Task: estimate the r²SCAN result for Mg2FeRuAs2 [C2/m].
Answer: energy above hull 147 meV/atom, cohesive energy 3.72 eV/atom, states at Fermi level 0.45 per eV per atom, unenhanced Sommerfeld coefficient 6.36 mJ/(mol K²) and density 5.92 g/cm³

Task: estimate the r²SCAN result for Al$_7$Au$_3$La [No. 167].
Answer: energy above hull 31 meV/atom, cohesive energy 4.14 eV/atom, states at Fermi level 0.19 per eV per atom, unenhanced Sommerfeld coefficient 4.8 mJ/(mol K²), density 7.49 g/cm³ and formation energy with spin-orbit coupling -0.593 eV/atom

Task: estimate the r2SCAN+U+rVV10 result for I$_3$Ni [No. 148].
Answer: energy above hull 126 meV/atom, states at Fermi level 0.77 per eV per atom, unenhanced Sommerfeld coefficient 7.24 mJ/(mol K²), density 5.69 g/cm³ and formation energy with spin-orbit coupling -0.104 eV/atom

Task: estimate the r²SCAN result for Pt$_4$Sc$_5$Si$_6$ [No. 71].
Answer: energy above hull 0.0 meV/atom, cohesive energy 5.88 eV/atom, states at Fermi level 0.27 per eV per atom, unenhanced Sommerfeld coefficient 9.6 mJ/(mol K²), density 7.85 g/cm³ and formation energy with spin-orbit coupling -1.146 eV/atom